formula  space group  functional  unit cell volume [Å³]  number of formula units Z
Li11Co7Mn2O20  P-1  r2SCAN+U  321.6  1